First-principles data

1T-hafnium ditelluride (P3̄m1, no. 164), S at the Te position, 1 in 18
functional: SCAN+rVV10
substitution energy: -1.35 eV

L12 FeNi₃ (Pm3̄m, no. 221), Ta at the Ni position, 1 in 24
functional: DFT-LDA
remark: doubtful: it includes the strain energy of another functional's geometry
substitution energy: 0.00 eV

monoclinic yttrium oxide, As at the O position (site 5 of 5), 1 in 18
functional: SevenNet-0+D3(BJ) (machine-learned potential)
substitution energy: 6.65 eV

geikielite (MgTiO3) (R-3), Te substituting for Mg, 1 in 8
functional: rMS-RPBEl
remark: doubtful: it includes the strain energy of another functional's geometry
substitution energy: 8.18 eV

Heusler NbCo2Al (Fm-3m), Ni substituting for Co, 1 in 16
functional: HSE06 hybrid DFT
remark: doubtful: it includes the strain energy of another functional's geometry
substitution energy: -0.45 eV

δ-Al₃Pd₂, Fe at the Al position (11-fold site), 1 in 18
functional: DFT (PBEsol)
substitution energy: 2.17 eV

Ga₃In₂PAs₄ (Cm, no. 8), Cd at the In position (next to 3 As and 1 P), 1 in 6
functional: r2SCAN meta-GGA
substitution energy: 0.88 eV

Hf₃S₃Se₂Te (P3m1, no. 156), Sb at the Te position, 1 in 4
functional: rVV10
substitution energy: 1.16 eV

BC8 silicon, substitutional Ru atom, 1 in 64
functional: r2SCAN+rVV10+SOC
remark: doubtful: it includes the strain energy of another functional's geometry
substitution energy: 0.33 eV

A15-type V₃Ge, In at the vanadium position, 1 in 24
functional: DFT (PBEsol)
substitution energy: 1.37 eV

lithium copper tantalum selenide LiCu₂TaSe₄ (P4̄2m, no. 111), W at the Ta position, 1 in 4
functional: DFT (PBEsol)
substitution energy: 2.37 eV

MgZr6N (P-1), Nb substituting for Zr (14-fold site), 1 in 18
functional: r2SCAN meta-GGA
substitution energy: 0.64 eV

lanthanum gold germanide LaAu₃Ge (P1, no. 1), Al at the Ge position, 1 in 7
functional: DFT (PBEsol)
substitution energy: -0.46 eV

intermetallic Zr₄NiGa (I422, no. 97), Zn at the Ni position, 1 in 4
functional: r2SCAN meta-GGA
substitution energy: 0.23 eV

zinc gallium selenide Zn₃Ga₂Se₆ (R3, no. 146), Sb at the Se position (site 1 of 4), 1 in 18
functional: r2SCAN+SOC
remark: doubtful: it includes the strain energy of another functional's geometry
substitution energy: 2.45 eV

cesium gallium sulfide CsGaS₃ (P2₁/c, no. 14), Sn at the Ga position, 1 in 8
functional: DFT-LDA
remark: doubtful: it includes the strain energy of another functional's geometry
substitution energy: 2.02 eV

YGe₂NbO₈ (I4̄m2, no. 119), Al at the Ge position (site 1 of 2), 1 in 8
functional: DFT (PBEsol)
substitution energy: -1.24 eV

HfS₃ (hafnium trisulfide) (P2₁/m, no. 11), Ti at the Hf position, 1 in 8
functional: HSE06+D3(BJ)
remark: doubtful: it includes the strain energy of another functional's geometry
substitution energy: 1.15 eV

Li₂O (lithium oxide) (Pnma, no. 62), Si at the Li position (4-fold site), 1 in 32
functional: PET-OMat-S (machine-learned potential)
substitution energy: 3.48 eV

Sr₃NBi (Pm3̄m, no. 221), Si at the N position, 1 in 7
functional: r2SCAN+rVV10
substitution energy: 3.89 eV

intermetallic La₂PdAl₂ (C2/m, no. 12), Ga at the Al position (4-fold site), 1 in 12
functional: DFT (PBEsol)
substitution energy: -0.19 eV

Sc4Ge2N (I4/mmm), C substituting for N, 1 in 5
functional: HSE06 hybrid DFT
substitution energy: 1.96 eV

Sc6SeS5 (C2/m), P substituting for S (site 2 of 3), 1 in 20
functional: DFT-LDA
remark: doubtful: it includes the strain energy of another functional's geometry
substitution energy: 0.93 eV

MgRhGa (P31m), Sn substituting for Mg, 1 in 9
functional: SCAN
remark: doubtful: it includes the strain energy of another functional's geometry
substitution energy: 0.42 eV

β-PbO (Pbcm), Si substituting for Pb, 1 in 16
functional: rev-vdW-DF2
remark: doubtful: it includes the strain energy of another functional's geometry
substitution energy: -0.94 eV

beryllium silver tin telluride BeAg₂SnTe₄ (I4̄2m, no. 121), Cu at the Ag position, 1 in 8
functional: r2SCAN+SOC
remark: doubtful: it includes the strain energy of another functional's geometry
substitution energy: -0.03 eV

stannite ZnCu₂GeTe₄, Mg at the Cu position, 1 in 8
functional: r2SCAN meta-GGA
substitution energy: -1.03 eV

A15 IrNb₃, Co at the Nb position, 1 in 24
functional: HSE06 hybrid DFT
substitution energy: 2.04 eV

Ta4Mo5 (I4/mmm), Zr substituting for Ta, 1 in 12
functional: r2SCAN meta-GGA
substitution energy: 0.68 eV

intermetallic Sr₂Au₃Zn₄Al (C222, no. 21), Hg at the Au position (5-fold site), 1 in 9
functional: N12
remark: doubtful: it includes the strain energy of another functional's geometry
substitution energy: 0.61 eV

Hf5Ge3 (P63/mcm), Sc substituting for Hf (8-fold site), 1 in 20
functional: r2SCAN meta-GGA
substitution energy: -0.18 eV

hafnium niobium sulfide Hf₄NbS₁₀ (C2/m, no. 12), Sb at the S position (site 3 of 5), 1 in 30
functional: MS-B86bl
remark: doubtful: it includes the strain energy of another functional's geometry
substitution energy: 2.13 eV